Computed values

- CuPd2F6 [P42/mnm]: r²SCAN (remark: the magnetic order is undecided) largest site-resolved magnetic moment 1.36 μ_B, magnetization 0.00 T
- ZrMn₃FePt₅ [#6]: r²SCAN largest site-resolved magnetic moment 4.03 μ_B, magnetization 0.00 T, unsigned degree of spin polarisation at EF 0.0 %, E(lowest non-FM order) − E(FM) -76.4 meV per magnetic atom
- CaLuMg₂Ni₈ [#160]: r²SCAN (remark: the magnetic order is undecided) largest site-resolved magnetic moment 0.31 μ_B, magnetization 0.14 T, unsigned degree of spin polarisation at EF 61 %, E(lowest non-FM order) − E(FM) 2 meV per magnetic atom
- ordered Fe₃Ga₀.₅Al₀.₅ [#123]: PBE largest site-resolved magnetic moment 2.39 μ_B, magnetization 1.66 T, unsigned degree of spin polarisation at EF 39 %, E(lowest non-FM order) − E(FM) 127 meV per magnetic atom